DFT results

We ran r2SCAN+rVV10 on ThP2S6 (P42/m) and found that its magnetic moment is 0.00 μB/formula unit. When Ge2 Li1 O6 Pd3 (C2/m, #12) is calculated with r²SCAN, the magnetic moment is 0.00 μB/formula unit. We ran r²SCAN on Be2GeO4 (Pmn21) and found that its magnetic moment is 0.00 μB/formula unit. When tetragonal lithamide is calculated with GGA-PBE, the magnetic moment is 0.00 μB/formula unit. When Ag1 K1 Mg1 O4 Sn1 (P2₁/m, #11) is calculated with r²SCAN, the magnetic moment is 0.00 μB/formula unit. When D03 Fe3Ga (Fm-3m) is calculated with PW91, the magnetic moment is 5.94 μB/formula unit. When Al2 Th1 (P6₃/mmc, #194) is calculated with r2SCAN+rVV10, the magnetic moment is 0.00 μB/formula unit. We ran GGA-PBE on rock salt beryllium monoxide and found that its magnetic moment is 0.00 μB/formula unit. When Mn2 Ni3 Pt1 Ru2 (C2/m, #12) is calculated with GGA-PBEsol, the magnetic moment is 0.00 μB/formula unit. We ran Hartree-Fock on Al1 F6 Mo1 (Fm3̄m, #225) (remark: other calculations of this phase find no net moment) and found that its magnetic moment is 3.00 μB/formula unit. When Fe1 Mg6 O2 S6 (I4/mmm, #139) is calculated with PBEsol+SOC (remark: another spin order may be lower), the magnetic moment is 2.01 μB/formula unit. When Co4 Ge1 Ni5 (Cmmm, #65) is calculated with r²SCAN (remark: the magnetic order is undecided), the magnetic moment is 9.67 μB/formula unit. We ran GGA-PBEsol on Eu1 Hg1 Pb1 (P6₃mc, #186) (remark: other calculations of this phase find no net moment) and found that its magnetic moment is 7.01 μB/formula unit. When ScTe2 (Immm) is calculated with r²SCAN, the magnetic moment is 0.00 μB/formula unit. When Mn1 P1 Ta4 (P4/mcc, #124) is calculated with GGA-PBE, the magnetic moment is 0.00 μB/formula unit. When Eu1 O6 Rh1 Sr3 (R3̄c, #167) is calculated with r²SCAN, the magnetic moment is 0.00 μB/formula unit. We ran r²SCAN on inverse perovskite Sr₃GeO (Pnma, #62) and found that its magnetic moment is 0.00 μB/formula unit. We ran GGA-PBEsol on CaLaPrZn (I4/mmm) (remark: another spin order may be lower) and found that its magnetic moment is 2.78 μB/formula unit. We ran r²SCAN on CrNi6In (P4/mmm) (remark: the magnetic order is undecided) and found that its magnetic moment is 1.4 μB/formula unit. We ran SCAN on calcium monoaluminate-II and found that its magnetic moment is 0.00 μB/formula unit. We ran HSE06+D3 on wurtzite indium monobismuthide and found that its magnetic moment is 0.00 μB/formula unit. When Ge2 Mn2 Y1 (I4/mmm, #139) is calculated with GGA-PBEsol (remark: other calculations of this phase find no net moment), the magnetic moment is 3.84 μB/formula unit. When C2 Mg1 Ni1 O6 (R3̄, #148) is calculated with r²SCAN (remark: the magnetic order is undecided), the magnetic moment is 2.0 μB/formula unit. We ran r²SCAN on Pt7 Ti1 (I4/mmm, #139) and found that its magnetic moment is 0.00 μB/formula unit. When Pd1 Pt1 Si1 (I4̄m2, #119) is calculated with GGA-PBE, the magnetic moment is 0.00 μB/formula unit. We ran r²SCAN on Cd2 S4 Si1 (Fddd, #70) and found that its magnetic moment is 0.00 μB/formula unit. We ran HSE on calcium metagermanate wollastonite (P1̄, #2) and found that its magnetic moment is 0.00 μB/formula unit. When orthorhombic silver indium disulfide is calculated with r2SCAN+rVV10, the magnetic moment is 0.00 μB/formula unit. When Ag2 Hg1 S1 Se3 Si1 (Cm, #8) is calculated with r2SCAN+rVV10, the magnetic moment is 0.00 μB/formula unit. When LaAl2Ge2 (P-3m1) is calculated with r²SCAN, the magnetic moment is 0.00 μB/formula unit. We ran r²SCAN on Na4 S1 Se4 W1 (P3, #143) and found that its magnetic moment is 0.00 μB/formula unit. When Ni1 Pt1 (R3̄m, #166) is calculated with GGA-PBEsol, the magnetic moment is 0.99 μB/formula unit.